Calculated properties

Experimentally, BaO (Fm-3m) has a C44 of 35.5 GPa (single crystal, 293 K, ultrasonic). We ran PBE on rock-salt BaO and found that its elastic constant C33 is 116 GPa, its elastic constant C44 is 35.6 GPa and its elastic constant C66 is 35.6 GPa.
We ran r2SCAN+U on PrMnGeO5 (P-1) (at 600 K) and found that its lattice thermal conductivity (a) is 2.5 W/(m K), its lattice thermal conductivity (b) is 2.8 W/(m K) and its lattice thermal conductivity (c) is 3.0 W/(m K).
When Au1 Fe1 Y2 (P4/mmm) is calculated with r2SCAN, the volume is 22.1 Å³/atom.
Experiment gives Au1 Sn1 (nickel arsenide structure, P63/mmc) a formation enthalpy of -31 kJ/mol. When Au1 Sn1 (P2$_{1}$/m) is calculated with rMS-RPBEl, the formation energy is -0.20 eV/atom.
When the C2/m SrBi$_{2}$O$_{4}$(100)/P$\bar{4}$3m copper tantalum sulfide (110) heterojunction is calculated with r2SCAN+rVV10 with HSE06 band edges, the valence offset (film less substrate) is -1.06 eV and the conduction offset (film less substrate) is -0.372 eV.
We ran r2SCAN+rVV10 on Mg2Si5N8 (Cc) and found that its density is 2.99 g/cm³, its energy above competing phases is 62 meV/atom and its cohesive energy is 5.73 eV/atom.
We ran r2SCAN+rVV10 on Ba1 Bi12 Ir4 (Im$\bar{3}$) and found that its calculated band gap with spin-orbit coupling is 0.00 eV.
We ran r2SCAN+rVV10 on C$_{5}$H$_{4}$ClN$_{2}$O$_{2}$Rh (P2$_{1}$/c) and found that its nearest neighbours (N–H) is 1.02 Å, its nearest neighbours (C–H) is 1.08 Å, its nearest neighbours (C–O) is 1.14 Å, its nearest neighbours (C–N) is 1.34 Å, its nearest neighbours (Rh–C) is 1.83 Å and its nearest neighbours (Rh–Cl) is 2.39 Å.
When Cr1 N4 Y2 (P2$_{1}$/m) is calculated with r2SCAN shifted to the HSE06 gap, the refractive index at 589 nm (along b) is 2.84, the refractive index at 589 nm (at 46° from a) is 2.96 and the refractive index at 589 nm (at 28° from c) is 3.02.
We ran HSE06 on C$_{9}$H$_{7}$CrNO$_{3}$ (P$\bar{1}$) and found that its calculated least direct gap is 4.08 eV and its calculated band gap with spin-orbit coupling is 4.05 eV.
When Au7 Cu1 (Cmmm) is calculated with HSE06 (remark: doubtful: it relaxed to a cell whose proportions differ from the given one's by over 8%), the volume is 16.9 Å³/atom.
When a neutral Cr-on-P antisite in CrVP2O8F2 (P-1) (28-atom cell) is calculated with HSE06, the calculated widest gap near the Fermi level is 2.035 eV, the calculated gap between filled and empty levels is 2.035 eV, the net spin moment of the cell is 7 μB and the largest spin moment on one atom is 2.552 μB.